DFT results

formula, symmetry, system, method, result
K4IBr2Cl, Imma, -, r2SCAN+rVV10 shifted to the HSE06 gap, onset of direct absorption at 1 per μm 5.36 eV; calculated onset above band gap 0.17 eV; onset of direct absorption at 10 per μm 6.38 eV; direct absorption at 589 nm 0.00 per μm; efficiency of an ideal solar cell 0.5 μm thick by direct absorption 0.0 %
Ca2NbN3, C2/c, n-type conduction, HSE06 + spin-orbit coupling, Seebeck coefficient at 600 K (doping 1e+18 per cm³) -575 μV/K; Seebeck coefficient at 600 K (doping 1e+19 per cm³) -377 μV/K; Seebeck coefficient at 600 K (doping 1e+20 per cm³) -190 μV/K; Seebeck coefficient at 600 K (doping 1e+21 per cm³) -62 μV/K
Ba3Sr2Pt, -, "(100)-oriented film, ≈9-Å-thick layer with the outermost Ba substituted by Rb, indices in the ordered crystal's lattice basis", DFT-HSE06, calculated band gap 0.00 eV
AlB2-type HfB2, P6/mmm, -, DFT-r2SCAN, mean on site force constant (Hf) 336 N/m; mean on site force constant (B) 265 N/m